BiPbFr (space group Imm2); HSE; computed least direct gap 0.82 eV; computed band gap with spin-orbit coupling 0.62 eV; computed least direct gap with spin-orbit coupling 0.67 eV
ThBa3F10 (space group Cmcm); HSE; computed least direct gap 8.79 eV; computed band gap with spin-orbit coupling 8.60 eV; computed least direct gap with spin-orbit coupling 8.60 eV
Th2Se5 (space group Pbcn); HSE06+D3; computed least direct gap 1.41 eV
AgCmTe2 (space group P-421m); HSE; computed least direct gap 1.57 eV; computed band gap with spin-orbit coupling 1.45 eV